First-principles data

Ca4Al6O13 (I-43m) / Boltzmann equation in r2SCAN / mean phonon Γ/ω at 300 K (r2SCAN BTE): 1.45 %